r2SCAN meta-GGA gives CuGaTeSe (Cc) a Fröhlich polaron binding energy Ep (hole) of 6 meV and a binding energy Eb of the Frohlich electron polaron of 3 meV.

r2SCAN meta-GGA predicts that AgInS4Sn (Imma) has a Fröhlich polaron binding energy Ep (hole) of 38 meV and a binding energy Eb of the Frohlich electron polaron of 16 meV.